## monoclinic LiBa2As2 [C2/m, #12]
r2SCAN+rVV10 results
volume per atom: 29 Å^3/atom

## Cs4SnPbSb4 [I222]
LAK results
remark: doubtful: it includes the strain energy of another functional's geometry
ΔE_f: -0.4 eV/atom

## orthorhombic WGa3 [Pmm2, #25]
GGA-PBEsol results
N(E) within ~0.2 eV of E_F: 0.376 states/eV per atom
average v_F: 5.294 10⁵ m/s
Hill shear modulus: 52.72 GPa
Young's modulus (Voigt–Reuss–Hill average): 141.1 GPa
direction-averaged Drude plasma frequency: 4.911 eV
bulk resistivity × MFP, directional mean: 13.32 10⁻¹⁶ Ω m²

## cubic CeIr2Zn20 [Fd-3m, #227]
r²SCAN results
DOS at E_F: 0.34 per eV per atom